With r2SCAN+rVV10, we obtain for defect chalcopyrite cadmium gallium telluride [I-4] (at 300 K) a cubic force at classical thermal amplitudes (% of harmonic) of 19, a percentage of the inverse lifetime of heat-carrying phonons due to four-phonon collisions of 10 and a percentage contribution of tunneling to thermal conductivity of 1.

Calculations on DyPdBi [F-43m] with r2SCAN with HSE06 band edges yield a p-type pinning energy E_pin(p) − E_VBM of -1.57 eV and an n-type doping limit below the CBM of -0.71 eV.

With r2SCAN+rVV10, we obtain for monoclinic HfTeSe4 [C2/m] an E_above_hull of 31 meV per atom, a cohesive energy Ec of 4.09 eV atom⁻¹, a mass density of 6.44 g cm⁻³ and a formation enthalpy with spin-orbit coupling of -0.749 eV atom⁻¹.

With DFT-r2SCAN, we obtain for HfZrPt2Sn2 [Pm] an average volume per atom of 21.4 Å³ per atom.

With DFT-r2SCAN, we obtain for monoclinic hafnium titanium germanide (Hf2Ti3Ge4) [P21/c] a formation enthalpy of -0.82 eV atom⁻¹.

With DFT-r2SCAN, we obtain for Li2NdTmSe4 [P2/m] an electron effective mass m* of 0.47 m_e.

With PET-OMAD-S (machine-learned potential), we obtain for tetragonal Ca-Ti-Ir-Al compound CaTiIrAl [P4/nmm] an energy per atom referenced to the F-43m atomic arrangement of 57.79 meV per atom.

With DFT-r2SCAN, we obtain for tetragonal strontium iron ruthenium germanide (SrFeRuGe2) [I-4m2] a spectral reflectance R(λ) at 450 nm of 45 %, a spectral reflectance R(λ) at 550 nm of 48 %, a spectral reflectance R(λ) at 633 nm of 45 % and a spectral reflectance R(λ) at 650 nm of 46 %.